Calculated properties

Mg$_2$Ni$_3$O$_8$ (C2/m) by PET-OMat-S+D3(BJ) (machine-learned potential) → unit cell volume (Z = 2) 250.6 Å³
SrPdCuZn (R3m) by DFT (r2SCAN) → unit cell volume (hexagonal axes) 257.2 Å³, number of atoms in the cell 12
RaMg$_2$Sb$_2$ (P$\bar{3}$m1) by optB86b-vdW → volume of the conventional unit cell (5 atoms) 166.8 Å³
Sn$_3$Cd$_2$HgTe$_6$ (P3m1) by hybrid DFT (HSE06) → cell volume V (Z = 1) 483.9 Å³